DFT results

We ran DFT-r2SCAN on NaCeMnS3 [Pnma] and found that its net magnetization is 0.00 μB/atom.